DFT results

Within PBE+U, Bi2CoCrO6 (No. 2) is found to have a unit cell volume (Z = 2) of 249.6 Å³ and a volume per atom of 12.48 Å³.

C4NbTaTi2 (No. 47) was studied in BEEF-vdW, where its unit cell volume equals 86.05 Å³ and its number of formula units Z equals 1.

Within PET-MAD-S 1.6 (machine-learned potential), Sn5ZnSe6 (R3) is found to have a unit cell volume (hexagonal axes, 36 atoms) of 1153 Å³ and a volume per atom of 32.02 Å³.

Within r²SCAN, Y2PdSi (Amm2) is found to have a unit cell volume (8 atoms) of 180.3 Å³.

SnGe2 (I-4m2) was studied in MACE-MPA-0 (machine-learned potential), where its unit cell volume equals 323.2 Å³, its number of atoms in the cell equals 12 and its volume per atom equals 26.93 Å³.

Cl3CrCs (No. 152) was studied in r2SCAN+U, where its unit cell volume equals 398.7 Å³ and its number of formula units Z equals 3.

AlAsIn5P5 (No. 156) was studied in GGA-PBEsol, where its unit cell volume (Z = 1) equals 299.4 Å³.

AsGe (No. 64) was studied in r²SCAN, where its unit cell volume equals 1368 Å³ and its number of atoms in the cell equals 48.

Within PET-OMat-S (machine-learned potential), MgZnO2 (Pm) is found to have a unit cell volume of 119.2 Å³ and a number of formula units Z of 3.

Within AM05, Pb3Se4Sn (No. 221) is found to have a unit cell volume of 225.6 Å³ and a number of atoms in the cell of 8.

Be2GaLiSe4 (No. 82) was studied in r²SCAN, where its unit cell volume equals 315.7 Å³ and its number of atoms in the cell equals 16.

Within PET-OMat-S (machine-learned potential), AsIn4P2Sb (No. 115) is found to have a unit cell volume (8 atoms) of 237.0 Å³ and a volume per atom of 29.62 Å³.

CdHfO3 (No. 161) was studied in HSE, where its unit cell volume (hexagonal axes, 30 atoms) equals 383.4 Å³ and its volume per atom equals 12.78 Å³.

Li2TaSbO6 (R3) was studied in MACE-MPA-0 (machine-learned potential), where its unit cell volume (hexagonal axes, 30 atoms) equals 325.2 Å³.

GeO8SiTaY (No. 119) was studied in DFT-LDA, where its unit cell volume (Z = 2) equals 268.5 Å³.

InPd2Pt (No. 123) was studied in r2SCAN-L, where its unit cell volume (Z = 1) equals 65.74 Å³.